Calculated properties

- AlTaO4 in C2/m: r²SCAN mean distance between the aluminum site and the 6 closest atoms 1.914 angstrom